Computed values

Q: What does MACE-MPA-0 (machine-learned potential) give for Fe5Zn (space group Cmmm)?
A: The lowest optical-branch frequency at the BZ center (negative for an imaginary mode) is 96.53 cm-1.

Task: estimate the r2SCAN meta-GGA result for monoclinic F7Na3Yb (space group No. 8).
Answer: g(EF) 0.19 per eV per atom

Q: What does r2SCAN meta-GGA give for TaNiB (space group Cmcm)?
A: The average net Bader charge per Ta atom is 1.47 e, the average net Bader charge per Ni atom is -0.46 e and the average net Bader charge per B atom is -1.01 e.

Q: What does r2SCAN meta-GGA give for orthorhombic Ba2CuMgZn2 (space group No. 72)?
A: The volume per atom is 28.8 A^3/atom.

Q: What does r2SCAN meta-GGA give for tetragonal Ir4Nb5Pd (space group No. 123)?
A: The volume per atom is 15.9 A^3/atom.

Q: What does r2SCAN+rVV10 give for ScAlTe3 (space group Cmc21)?
A: The formation energy from the elements is -0.98 eV/atom.

Task: estimate the r2SCAN meta-GGA result for monoclinic Cu2GeMgO4 (space group No. 7).
Answer: formation energy from the elements -1.49 eV/atom

Task: estimate the DFT (PBEsol) result for orthorhombic Mg2S2SeZn (space group No. 36).
Answer: lowest optical-branch frequency at the BZ center (negative for an imaginary mode) 63.35 cm-1